When interstitial O (Oᵢ) in orthorhombic Ca₂BiO₂(AsO₄) (No. 36) is calculated with r2SCAN with HSE06 band edges (remark: further charges may be stable), the number of unpaired electrons per defect of charge +1 is 1, the number of unpaired electrons per defect of charge 0 is 0.00 and the number of unpaired electrons per defect of charge -2 is 0.00.

We ran r2SCAN meta-GGA on orthorhombic Zr₃GeO (No. 63) (remark: without LO-TO splitting) and found that its highest optical phonon frequency at Γ is 438 1/cm.

We ran r2SCAN meta-GGA on monoclinic Sc₃GaO (No. 12) and found that its imaginary part of the interband dielectric function at 3 eV is 9.9 and its imaginary part of the interband dielectric function at 5 eV is 5.7.

When the (101) surface of Cs2Ga3 (I4/mmm) (5.8 Å film) is calculated with HSE06 hybrid DFT, the theoretical min. direct gap is 0.666 eV.

We ran r2SCAN meta-GGA on Sr5Pd2Ag (I4/mcm) and found that its number of electrons outside the atoms per formula unit is 0.08.

When orthorhombic Ba₂Pd₈P (No. 38) is calculated with r2SCAN meta-GGA, the C_abs/V of a small sphere in water (400–700 nm) is 18 μm²/μm³ and the C_abs/V of a small sphere in water (700–1350 nm) is 5.7 μm²/μm³.

We ran r2SCAN meta-GGA on LaZn2AsN (Cmcm) and found that its C_abs/V of a small sphere in water (400–700 nm) is 17 μm²/μm³ and its C_abs/V of a small sphere in water (700–1350 nm) is 5.9 μm²/μm³.

We ran HSE06 hybrid DFT on the (110) facet of chalcopyrite ZnSiSb₂ (top layer ZnSiSb₂, then ZnSiSb₂, from the bulk band edges) and found that its VBM depth below vacuum is 4.85 eV.